When rhombohedral CsPF6 [#148] is calculated with r²SCAN with spin–orbit coupling, the valence spin splitting is 0.00 meV, the valence spin splitting coefficient α is 0.00 eV Å, the conduction spin splitting is 0.00 meV and the conduction spin splitting coefficient α is 0.00 eV Å.
When orthorhombic Ba4InO2 [#46] is calculated with r²SCAN+rVV10, the nearest neighbours (Ba–O) is 2.58 Å and the nearest neighbours (Ba–In) is 3.72 Å.
We ran SevenNet-0 (machine-learned potential) on C15 LaCo2 and found that its lowest optical phonon at the zone centre (negative if imaginary) is 78.55 cm⁻¹.
We ran r2SCAN on orthorhombic Sr3Zn2Sn2 [#71] (remark: metallic, and in good metals electrons carry most of the heat) and found that its bulk over shear modulus is 1.49, its longitudinal sound speed is 3.87 km/s, its transverse sound speed is 2.31 km/s, its mean sound speed is 2.55 km/s, its Debye temperature is 242 K and its minimum lattice thermal conductivity is 0.48 W/(m K).
We ran r2SCAN on monoclinic Co2Pt [#12] and found that its states at the Fermi level is 0.81 per eV per atom.
When tetragonal UFe2P2 [#129] ((001) plane strained biaxially by +1.5%, remaining dimensions unchanged) is calculated with PBEsol (remark: without LO-TO splitting), the top optical phonon is 447 cm-1.
When orthorhombic CaAuLi [#44] is calculated with PET-OMAD-S (machine-learned potential) (remark: without LO-TO splitting), the top optical phonon is 376 cm-1.
We ran PBEsol on trigonal In2AlN2As [#156] (+1% biaxial strain parallel to (0001)) and found that its computed band gap is 0.0 eV.
When NbS2 [P63/mmc] is calculated with HSE06+D3(BJ), the computed band gap is 0.0 eV. Experimentally, NbS2 (phase not stated) has a band gap of 0 eV (a metal, no gap).
We ran PBEsol on tetragonal NbCuIn2 [#123] and found that its energy of formation is 0.0 eV/atom.
When rhombohedral InNb3(PO4)6 [#146] is calculated with r2SCAN, the hole Frohlich coupling is 10.3 and the mean longitudinal polar phonon is 87 meV.
When Pm-3m Ti3AlC(100) covered by Cmcm ZrSi(010) is calculated with r²SCAN+rVV10, the work of separation is 3.31 J/m², the shortest distance across is 1.91 Å and the contact potential is 0.164 eV.